Calculated properties

silver orthogermanate (P4_2/n) by AMSET without the carriers' screening of phonons (r2SCAN's bands fitted to HSE06's, with spin-orbit coupling) -> relative contribution of polar optical phonons to hole scattering in the pure crystal at 600 K 94 %, ratio of the maximum p-type power factor along the best axis to the worst-axis power factor at the same carrier concentration (AMSET, 600 K) 1.4, maximum p-type power factor along the best axis at 600 K from AMSET 6.2 μW/(cm K²), AMSET-predicted p-type electrical conductivity at a carrier density of 10¹⁹ cm⁻³ and T = 600 K 7 S/cm, μ_h (p = 10¹⁹ cm⁻³, 600 K, AMSET) 4 cm2/V·s
ZrNF (P21/c) by AMSET without the carriers' screening of phonons (r2SCAN's bands fitted to HSE06's, with spin-orbit coupling) -> relative contribution of polar optical phonons to hole scattering in the pure crystal at 600 K 94 %, ratio of the maximum p-type power factor along the best axis to the worst-axis power factor at the same carrier concentration (AMSET, 600 K) 289.6, maximum p-type power factor along the best axis at 600 K from AMSET 22.9 μW/(cm K²), AMSET-predicted p-type electrical conductivity at a carrier density of 10¹⁹ cm⁻³ and T = 600 K 9 S/cm, μ_h (p = 10¹⁹ cm⁻³, 600 K, AMSET) 6 cm2/V·s
Cd2 Hg1 Mg4 Sb16 Zn1 (P1) by AMSET without the carriers' screening of phonons (r2SCAN's bands fitted to HSE06's, with spin-orbit coupling) -> relative contribution of polar optical phonons to hole scattering in the pure crystal at 600 K 77 %, ratio of the maximum p-type power factor along the best axis to the worst-axis power factor at the same carrier concentration (AMSET, 600 K) 38.2, maximum p-type power factor along the best axis at 600 K from AMSET 35.1 μW/(cm K²), AMSET-predicted p-type electrical conductivity at a carrier density of 10¹⁹ cm⁻³ and T = 600 K 76 S/cm, μ_h (p = 10¹⁹ cm⁻³, 600 K, AMSET) 47 cm2/V·s
Cd1 Sb2 Te4 (R-3m), temperature: 600, bands: hse06, carriers: holes, doping: 19 by AMSET without the carriers' screening of phonons (r2SCAN's bands fitted to HSE06's, with spin-orbit coupling) -> relative contribution of polar optical phonons to hole scattering in the pure crystal at 600 K 90 %, 1/τ_POP (holes, pure crystal, 600 K) 95.9 per ps, AMSET-predicted p-type electrical conductivity at a carrier density of 10¹⁹ cm⁻³ and T = 600 K 43 S/cm, Seebeck coefficient calculated with AMSET at 600 K and a hole concentration of 10¹⁹ cm⁻³ 342 μV K⁻¹